tetragonal Co2Mo5Sc4Li2Na in P4/mmm, #123 | r2SCAN | cell volume V (14 atoms) 263.5 Å³ | volume per atom 18.82 Å³
monoclinic V11BiSr18O48 in Cm, #8 | r2SCAN | unit cell volume 2228 Å³ | number of formula units Z 2
cubic Zr3N4 in I4132, #214 | r2SCAN | cell volume (56 atoms) 762.2 Å³
orthorhombic PdAg2Ba in Cmcm, #63 | SG4 | volume of the unit cell 381.0 Å³ | number of formula units Z 4
tetragonal NiCaN in P42/mmc, #131 | r2SCAN | unit cell volume (Z = 2) 87.48 Å³
RuNiAl2 in Fm-3m | PET-OMAD-S (machine-learned potential) | conventional cell volume (Z = 4) 198.5 Å³
hexagonal FeTaB in P-62m, #189 | r2SCAN | unit cell volume (Z = 3) 98.73 Å³
hexagonal Al5IrTh3 in P-62m, #189 | r2SCAN | unit cell volume (9 atoms) 199.3 Å³
cubic MoV3 in Fm-3m, #225 | r2SCAN | cell volume (16 atoms) 221.5 Å³ | volume per atom 13.84 Å³
ZnO in F-43m | PBE (remark: doubtful) | volume of the conventional unit cell (Z = 4) 99.20 Å³ | volume per atom 12.40 Å³
monoclinic AlZnNi3Ca in P2/m, #10 | r2SCAN | cell volume V 88.44 Å³ | number of atoms in the cell 6 | volume per atom 14.74 Å³
orthorhombic PbAg2PBr in Cmmm, #65 | PET-OMAD-S (machine-learned potential) | volume of the unit cell (Z = 2) 240.3 Å³ | volume per atom 24.03 Å³
tetragonal V3TiO in P4mm, #99 | r2SCAN | unit-cell volume (Z = 3) 180.3 Å³
cubic Zn3MgO4 in P-43m, #215 | rigid-ion Morse (force field) | unit cell volume 94.14 Å³ | number of formula units Z 1
trigonal ZnMg2S2Br2 in P3m1, #156 | r²SCAN+rVV10 | conventional cell volume (7 atoms) 153.0 Å³
monoclinic Au2B2STe2Se in C2, #5 | PET-MAD-S 1.6 (machine-learned potential) | unit cell volume 329.3 Å³ | number of formula units Z 2
rhombohedral Pt2LaBa in R-3m, #166 | r2SCAN | unit cell volume (hexagonal axes) 355.3 Å³ | number of atoms in the cell 12
Ce3GeN in Pm-3m | r2SCAN (remark: doubtful) | conventional cell volume 114.1 Å³ | number of atoms in the cell 5 | volume per atom 22.82 Å³
orthorhombic NiFeB2 in Pmn21, #31 | LDA | volume of the unit cell (Z = 2) 60.20 Å³
hexagonal Au2Ca3Ba3Si in P-62m, #189 | r2SCAN | cell volume V (9 atoms) 301.4 Å³
tetragonal Zn2Ti3Ge in P4/mmm, #123 | LAK (remark: doubtful) | unit cell volume 96.82 Å³ | number of atoms in the cell 6
triclinic K2H2TeO5 in P-1, #2 | PBEsol | conventional cell volume (Z = 2) 305.2 Å³ | volume per atom 15.26 Å³
trigonal W3Si2O13 in P31m, #157 | r²SCAN+U | volume of the conventional unit cell 516.2 Å³ | number of formula units Z 2
cubic Ga3AlCo4 in Im-3m, #229 | PET-OMat-S (machine-learned potential) | volume of the conventional unit cell (16 atoms) 189.9 Å³ | volume per atom 11.87 Å³
orthorhombic RhCuIr2Ba2B4 in C222, #21 | r²SCAN+rVV10 | unit cell volume (Z = 2) 340.8 Å³ | volume per atom 17.04 Å³
wurtzite AlSb in P63mc, #186 | SCAN | unit cell volume 117.6 Å³ | number of formula units Z 2
monoclinic BiLaRb2S4 in P2/m, #10 | SevenNet-l3i5 (machine-learned potential) | conventional cell volume 242.0 Å³ | number of atoms in the cell 8
monoclinic Ga4Ni2La3 in C2/m, #12 | r2SCAN | conventional cell volume 392.0 Å³ | number of formula units Z 2 | volume per atom 21.78 Å³
tetragonal GaRhNa in P4/nmm, #129 | r2SCAN | unit cell volume 123.4 Å³ | number of atoms in the cell 6
monoclinic Au2Ag2Mn in C2/m, #12 | r2SCAN | unit cell volume 169.6 Å³ | number of formula units Z 2
tetragonal RhOsBaP2 in I-4m2, #119 | PET-MAD-S 1.6 (machine-learned potential) | cell volume 201.9 Å³ | number of formula units Z 2 | volume per atom 20.19 Å³
trigonal SrBAsO5 in P31, #144 | r2SCAN | cell volume (24 atoms) 299.8 Å³ | volume per atom 12.49 Å³